Simulation summary

At the PBEsol level, orthorhombic YMoC2 (space group Pnma) shows a unit cell volume (Z = 4) of 202.7 Å³. At the PBEsol level, cubic Sc2MgAu (space group Fm-3m) shows a cell volume (16 atoms) of 319.5 Å³. At the HSE06 level, Cd2HgS2Te (space group Cm) shows a unit-cell volume (12 atoms) of 342.9 Å³ and a volume per atom of 28.58 Å³. According to PBE, hexagonal Hf5Ge3 (space group P63/mcm) has a unit-cell volume of 308.2 Å³ and a number of atoms in the cell of 16. At the MACE-MPA-0 (machine-learned potential) level, tetragonal NiCu4 (space group P42/m) shows a volume of the unit cell of 235.4 Å³, a number of formula units Z of 4 and a volume per atom of 11.77 Å³. At the PBE level, hexagonal Ge5C (space group P-62m) shows a unit-cell volume (Z = 2) of 231.0 Å³. According to r²SCAN, Rh2NbAl (space group Fm-3m) has a conventional cell volume of 239.0 Å³, a number of formula units Z of 4 and a volume per atom of 14.94 Å³. At the r²SCAN level, triclinic Bi15InNb16O64 (space group P1) shows a cell volume of 1306 Å³, a number of formula units Z of 1 and a volume per atom of 13.60 Å³.